DFT results

Formula & Space group & Case & Method & Result \\
\hline
WIrGe3 & P-4c2 & - & r2SCAN+rVV10 & bulk modulus K 174 GPa \\
LuFeB4 & Pbam & - & r2SCAN+SOC & orbital contribution to the Fe magnetic moment with spins oriented along the c axis 0.044 Bohr magnetons \\
Ga3PTe3 & Cm, #8 & - & r2SCAN+rVV10 & bulk modulus K 47 GPa \\
Ta2Sn2S7Se & P3m1, #156 & uniaxial [11-20] strain of +1.5%, laterally clamped & MVS & DOS within ~0.4 eV of E_F 0.297 states/eV per atom \\
Nb3WCo2Si4 & C2, #5 & - & HSE06 & theoretical bandgap 0.00 eV \\
Ru5Cu & P-6m2 & - & MACE-MPA-0 (machine-learned potential) & lowest ω_opt(Γ) (< 0 if imaginary) 74.47 cm-1 \\
Cs6K3AlSb4 & P63/mmc, #194 & (10-11) facet, outermost layer a half-occupied layer of K, subsurface a half-occupied layer of Sb, a half-occupied layer of K and Cs, from the bulk band edges & HSE06 & surface ionization potential (IP) 2.64 eV \\
La3CrWO6S3 & P63/m & - & r2SCAN & avg. spin mag. moment per Cr (own + induced) 3 Bohr magnetons \\
Ca7CuPt2O12 & C2, #5 & - & r2SCAN & magnetization 0.042 T \\
SrLaFe2O6 & R32, #155 & - & r2SCAN+U & mean Bader effective charge Q_B of Sr 1.62 e; mean Bader effective charge Q_B of La 2.17 e; mean Bader effective charge Q_B of Fe 1.95 e; mean Bader effective charge Q_B of O -1.28 e \\
Cr2MnSi & Immm & - & r2SCAN & reflectance at 450 nm 57 %; reflectance at 550 nm 57 %; reflectance at 633 nm 57 %; reflectance at 650 nm 57 % \\
PtSnSe & Pca21, #29 & As-for-Se substitution (AsSe) & r2SCAN with HSE06 band edges & acceptor ionization energy (−/0) 0.01 eV; charge-state transition level (−/0) under the CBM 0.64 eV \\